At the DFT-r2SCAN level, Y3RhIr2Zn2In in Amm2, orthorhombic shows a unit cell volume (18 atoms) of 353.5 Å³.
At the DFT-PBEsol level, ZnSnBi2 in Pmmn, orthorhombic shows a unit cell volume (8 atoms) of 212.3 Å³.
According to DFT-PBEsol, Y4Fe4InGa in C2/m, monoclinic has a conventional cell volume of 387.4 Å³ and a number of formula units Z of 2.
According to DFT-r2SCAN, FeRh6Al5 in Cmmm, orthorhombic has a conventional cell volume (Z = 2) of 317.5 Å³.
According to DFT-r2SCAN, LaPtCuPb2 in P4/nmm, tetragonal has a cell volume (Z = 2) of 237.1 Å³.
According to DFT-PBE, hexagonal perovskite rubidium nickel chloride has a volume of the conventional unit cell (Z = 2) of 260.2 Å³.
According to DFT-HSE06, LaRuSiO5 in P-1, triclinic has a unit cell volume of 390.1 Å³, a number of atoms in the cell of 32 and a volume per atom of 12.19 Å³.
At the r2SCAN+U level, Fe3ScRh2O9 in P63/mcm, hexagonal shows a volume of the unit cell of 329.4 Å³, a number of atoms in the cell of 30 and a volume per atom of 10.98 Å³.